First-principles data

Q: What does r²SCAN give for hexagonal Cl3O6Pr3U (P63/m) (for T = 300 K)?
A: The lattice thermal conductivity along the a axis is 1.2 W m-1 K-1, the b-axis lattice thermal conductivity is 1.2 W m-1 K-1 and the c-axis lattice thermal conductivity is 2.8 W m-1 K-1.

Task: estimate the r²SCAN+U result for FeHfSbO6 (P42nm) (at 300 K).
Answer: lattice thermal conductivity along the a axis 12 W m-1 K-1, b-axis lattice thermal conductivity 12 W m-1 K-1 and c-axis lattice thermal conductivity 12 W m-1 K-1